Computed values

Compound	Space group	Case	Method	Theoretical electronic band gap [eV]
AsB2P	I-42d	-	DFT-PBEsol	1.06
La5Ga4Al	P4/mmm	(101) surface, 3.6 Å film	hybrid DFT (HSE06)	0.00